Simulation summary

* CuAl2-type diiron boride(110), terminated by 2 Fe, with Fe beneath: r2SCAN work function 4.4 eV; vs experiment: Fe2B (I4/mcm): work function = 3.3 eV
* C<sub>2</sub>KLuO<sub>6</sub> [C2/c, monoclinic]: r2SCAN mean Bader atomic volume of potassium 18.9 Å3, mean Bader atomic volume of lutetium 11.5 Å3, mean Bader atomic volume of carbon 3.1 Å3, mean Bader atomic volume of oxygen 14.9 Å3
* glassy Hf<sub>0.51</sub>Ba<sub>0.28</sub>Ti<sub>0.21</sub>O<sub>1.72</sub>: r2SCAN+rVV10 (remark: a learned potential made the glass) ρ 6.87 g/cc
* N<sub>2</sub>TiW [P3m1, trigonal], -0.8% axial strain in the [1-100] direction: PBEsol volume 12 Å³ per atom
* C<sub>4</sub>FeLa<sub>3</sub> [C2/m, monoclinic]: r2SCAN volume magnetization μ<sub>0M</sub> 0.064 T, DOS spin polarization at E<sub>F</sub> -26 %
* Ca7CdZn16Sb16 [C2/m], (010) surface: r2SCAN E<sub>surf</sub> 0.5 J/m2
* Ag<sub>4</sub>AlS<sub>8</sub>Y<sub>3</sub> [C2/m, monoclinic]: r2SCAN+rVV10 nearest-neighbour Al–S distance 2.41 angstrom, nearest-neighbour Ag–S distance 2.51 angstrom, nearest-neighbour Y–S distance 2.69 angstrom
* Ag<sub>6</sub>Ga<sub>3</sub>La<sub>2</sub> [P-62m, hexagonal]: r2SCAN R at λ = 450 nm 55 %, R at λ = 550 nm 60 %, R at λ = 633 nm 69 %, R at λ = 650 nm 69 %
* Co<sub>4</sub>GaMn<sub>3</sub> [I4/mmm, tetragonal]: r2SCAN percent change in lattice parameter a per 1% change in volume 0.32, Δc/c (%) per 1% ΔV/V 0.37
* Sc2Au8Ga [Immm]: r2SCAN real relative permittivity (n² − k²) at 633 nm -8.4, optical dielectric constant (imaginary part, 633 nm) 21
* α-aluminium oxide [R-3c, rhombohedral], F-Ti pair (F<sub>O</sub>–Ti<sub>Al</sub>): HSE06 (remark: shallow levels aren't counted) most positive stable net charge 2 e, min. stable charge state -2 e
* AsO<sub>2</sub>Pu<sub>2</sub> [P-3m1, trigonal]: r2SCAN arsenic 4p occupation number per atom 3.5, occupied As 4p band centre relative to E<sub>F</sub> -1.91 eV, oxygen 2p occupation number per atom 4.7, occupied O 2p band centre relative to E<sub>F</sub> -4.81 eV
* Ba<sub>2</sub>SSe [R-3m, rhombohedral]: r2SCAN+rVV10 shear modulus G 25.0 GPa, tensile modulus 62.9 GPa, Poisson's ratio 0.26, mass density 4.67 g/cc, bulk modulus 43.5 GPa, A^U 1.0
* Ba<sub>3</sub>Fe<sub>2</sub>O<sub>9</sub>Te [P6<sub>3</sub>mc, hexagonal]: r2SCAN+U and HSE06 high-frequency dielectric constant ε<sub>∞</sub> 4.38, ionic contribution to the dielectric constant 17.7, optical refractive index 2.09, optical anisotropy Δn 0.048, sub-bandgap reflectance 0.125, electronic polarizability 26.1 Å³ per formula unit
* InS<sub>4</sub>Sc<sub>8</sub> [I4/m, tetragonal]: r2SCAN shear modulus G 42.5 GPa, tensile modulus 109 GPa, Poisson's ratio 0.28, mass density 3.72 g/cc, bulk modulus 80.8 GPa, A^U 0.88
* Hf3TiS2Se6 [C2]: vdW-DF-C09 (remark: doubtful: it includes the strain energy of another functional's geometry) ΔH<sub>f</sub> -1.4 eV atom⁻¹
* Al<sub>7</sub>Au<sub>3</sub>Gd [R-3c, rhombohedral]: r2SCAN Drude plasma energy ħΩ_p 3.34 eV, rms band velocity at the Fermi level 6.48 ×10⁵ m/s, resistivity–mean free path product (ρλ) 30.4 ×10⁻¹⁶ Ω m², min. plasma freq. 2.19 eV, maximum Drude plasma frequency 3.79 eV, figure of merit ρλ along the optimal transport axis 24.4 ×10⁻¹⁶ Ω m²
* P4<sub>2</sub>/mnm RuO<sub>2</sub>(100)/P6<sub>3</sub>/mmc Co(0001) stack: r2SCAN+rVV10 interfacial work of separation 3.05 J/m2, shortest film–substrate distance 1.90 angstrom, work function difference (RuO<sub>2</sub> minus Co) 0.704 eV
* Ga<sub>2</sub>Th [P6/mmm, hexagonal]: r2SCAN + spin-orbit coupling (remark: The undoped crystal's own electrons and holes change the coefficient by 10 μV/K or more up to 10²¹ per cm³ at 300 K, up to 10²¹ at 600 K and up to 10²¹ at 900 K, and the second set's often at heavier doping and lower temperature too. Those values, of which some even have their sign reversed, hang on the overlap, and on giving electrons and holes the same relaxation time. r2SCAN can close a real gap) undoped Seebeck coefficient at 300 K in the density-of-states scattering model -7 uV/K, undoped Seebeck coefficient at 600 K in the density-of-states scattering model -6 uV/K, undoped Seebeck coefficient at 900 K in the density-of-states scattering model -1 uV/K
* orthorhombic K3ErSi3O8(OH)2 [No. 62], point defect K_Er, at the chemical potential limit most favorable to the defect: r2SCAN with HSE06 band edges (remark: further charges may be stable) defect formation energy at mid-gap 1.88 eV
* P6<sub>3</sub>/mmc TaS<sub>2</sub>(0001)/Pm-3m BaSnO<sub>3</sub>(100) stack: r2SCAN+rVV10 shortest film–substrate distance 2.79 angstrom, interface dipole 0.0941 eV
* stibnite Sb2S3 [Pnma], electrons: r2SCAN + spin-orbit coupling thermopower at 300 K for a doping level of 1e+18 cm⁻³ -534 uV/K, thermopower at 300 K for a doping level of 1e+19 cm⁻³ -338 uV/K, thermopower at 300 K for a doping level of 1e+20 cm⁻³ -152 uV/K, thermopower at 300 K for a doping level of 1e+21 cm⁻³ -23 uV/K
* rocksalt ytterbium monotelluride: r2SCAN+rVV10 shear modulus G 33 GPa, tensile modulus 79 GPa
* B<sub>4</sub>BiGa<sub>3</sub>O<sub>12</sub> [R32, rhombohedral]: r2SCAN bismuth 6s occupation number per atom 1.9, bismuth 6s band centre (filled states only, valence band top at zero) -8.16 eV, bismuth 6p occupation number per atom 1.2, bismuth 6p band centre (filled states only, valence band top at zero) -4.27 eV, gallium 4s occupation number per atom 0.5, gallium 4s band centre (filled states only, valence band top at zero) -7.09 eV